Calculated properties

1. monoclinic CsRb₃Ag₂P₂ in Pm: r²SCAN+rVV10 convex hull distance ΔE_hull 5 meV/atom, cohesion energy 2.50 eV/atom, density 4.42 g/cm³
2. CsNaSnBr6 in P312: r²SCAN+rVV10 convex hull distance ΔE_hull 78 meV/atom, cohesion energy 2.85 eV/atom, density 3.54 g/cm³, formation enthalpy with spin-orbit coupling -1.261 eV/atom
3. tetragonal Bi₃TiNbO₉ in I4mm: r2SCAN convex hull distance ΔE_hull 56 meV/atom, cohesion energy 5.24 eV/atom, density 8.24 g/cm³, formation enthalpy with spin-orbit coupling -2.024 eV/atom
4. monoclinic CeB₄O₆(OH)₂Cl in Cc: r²SCAN+U convex hull distance ΔE_hull 0.0 meV/atom, density 3.36 g/cm³
5. triclinic TlMn(BO₃)₂ in P1̄: r²SCAN+U convex hull distance ΔE_hull 19 meV/atom, density 6.06 g/cm³, formation enthalpy with spin-orbit coupling -2.061 eV/atom
6. monoclinic Ca₂WO₅ in C2: r2SCAN convex hull distance ΔE_hull 71 meV/atom, cohesion energy 6.22 eV/atom, density 4.75 g/cm³, formation enthalpy with spin-orbit coupling -2.918 eV/atom
7. orthorhombic NaCd₂CrF₈ in Cmmm: r²SCAN+U convex hull distance ΔE_hull 32 meV/atom, density 4.50 g/cm³
8. SrSbS3 in C2/m: r²SCAN+rVV10 convex hull distance ΔE_hull 155 meV/atom, cohesion energy 3.85 eV/atom, density 3.77 g/cm³, formation enthalpy with spin-orbit coupling -1.047 eV/atom
9. orthorhombic GdTmAg₂Te₄ in Cmm2: r²SCAN+rVV10 (remark: 4f levels left out) convex hull distance ΔE_hull 1 meV/atom, density 7.52 g/cm³, net magnetic moment excluding Tm 4f moments 0.00 μB per formula unit
10. monoclinic AgZn₂WO₆ in P2₁/c: r2SCAN convex hull distance ΔE_hull 105 meV/atom, cohesion energy 4.62 eV/atom, density 7.61 g/cm³, formation enthalpy with spin-orbit coupling -1.533 eV/atom
11. monoclinic VO(H₂PO₂)₂·H₂O in C2/c: r²SCAN+U+rVV10 convex hull distance ΔE_hull 106 meV/atom, density 2.40 g/cm³
12. RbCeTe2 in R-3m: r²SCAN+rVV10 convex hull distance ΔE_hull 0.0 meV/atom, cohesion energy 4.21 eV/atom, density 5.02 g/cm³, formation enthalpy with spin-orbit coupling -1.657 eV/atom
13. tetragonal Ag₂IBr in I4̄2d: r²SCAN+rVV10 convex hull distance ΔE_hull 49 meV/atom, cohesion energy 2.62 eV/atom, density 5.48 g/cm³, formation enthalpy with spin-orbit coupling -0.292 eV/atom
14. rhombohedral Rb₂K₂CdSb₂ in R3̄m: r²SCAN+rVV10 convex hull distance ΔE_hull 22 meV/atom, cohesion energy 2.01 eV/atom, density 3.08 g/cm³, formation enthalpy with spin-orbit coupling -0.523 eV/atom
15. orthorhombic Ti₂ICl₃ in Pmn2₁: r²SCAN+U+rVV10 convex hull distance ΔE_hull 27 meV/atom, density 3.41 g/cm³, formation enthalpy with spin-orbit coupling -1.634 eV/atom
16. monoclinic Cu₃Mg₃(AsO₄)₄ in P2₁/c: r2SCAN convex hull distance ΔE_hull 15 meV/atom, cohesion energy 4.48 eV/atom, density 4.36 g/cm³